{"formula": "Mn₂Fe₃Pt₄Ni₃ intermetallic", "sg": "Amm2", "case": "under uniaxial strain of +3% in the [001] direction, other dimensions fixed", "xc": "MACE-MPA-0 (machine-learned potential)", "strain energy E_s [meV/atom]": 11.68, "stress along the uniaxial loading direction (positive for tension) [GPa]": 8.803}
{"formula": "antifluorite K₂Te", "case": "+2% [001] uniaxial strain", "xc": "WC", "strain energy E_s [meV/atom]": 1.101, "stress along the uniaxial loading direction (positive for tension) [GPa]": 0.400}
{"formula": "ordered In₀.₅Ga₀.₅N", "sg": "R3m", "case": "+1% [0001] uniaxial strain", "xc": "PET-OMAD-S (machine-learned potential)", "strain energy E_s [meV/atom]": 1.112, "stress along the uniaxial loading direction (positive for tension) [GPa]": 2.637}
{"formula": "C", "sg": "Fd3̄m", "case": "ε_biax = +2% in the (001) plane", "xc": "PBE+D3(BJ)", "strain energy E_s [meV/atom]": 15.26, "mean biaxial stress (tension positive) [GPa]": 20.88}